Compound  Symmetry  Method  Remark  Energy of formation [eV/atom]  experiment
triclinic Bi3SbO7  P-1  DFT-r2SCAN  -  -1.42  -
cubic YAgZn2  Fm-3m  DFT-r2SCAN  -  -0.29  -
BaIr2Zn2  I4/mmm  DFT-r2SCAN  -  -0.26  -
cubic ThCuIn  F-43m  DFT-r2SCAN  -  -0.39  -
orthorhombic Os2Ga5Si  Cmm2  DFT-r2SCAN  -  -0.24  -
rhombohedral CuBiS2  R-3m  SevenNet-0 (machine-learned potential)  -  -0.16  CuBiS2 (Pnma): formation enthalpy -138.2 kJ/mol (298 K, EMF)
cubic ScMoMn4  F-43m  DFT-r2SCAN  -  0.04  -
monoclinic Ca2PdSi  P21/m  DFT-r2SCAN  -  -0.67  -
tetragonal Sr3Mg4La  P4/mmm  rMS-RPBEl  doubtful: it includes the strain energy of another functional's geometry  -0.04  -
tetragonal Ta4FeAl  P4/mcc  DFT-r2SCAN  -  -0.11  -
rhombohedral Li4Y3NpSe8  R-3m  DFT-r2SCAN  -  -1.91  -
rhombohedral Sc4IrPt2Zn  R-3m  DFT-r2SCAN  -  -1.05  -